First-principles data

silver indium diselenide [P3m1, #156] was studied in HSE, where its calculated VBM–CBM gap equals 0.00 eV. Measurements on AgInSe2 (chalcopyrite, I-42d) find a band gap of 1.24 eV (direct).
Within optB88-vdW, Cr3WSb8 [P422] (-3.6% biaxial strain in the (110) plane, other dimensions held) is found to have a DOS near E_F (about ±0.4 eV) of 0.586 states/eV per atom, a spin polarization near the Fermi level of 30.94 % and a largest on-site spin moment of 2.889 μB.
Within HSE, Sc2FePdC [P4/mmm, #123] is found to have a calculated VBM–CBM gap of 0.00 eV.
W2MoSi6 [C222] was studied in r²SCAN, where its elastic constant C44 equals 157 GPa, its elastic constant C55 equals 157 GPa and its elastic constant C66 equals 188 GPa.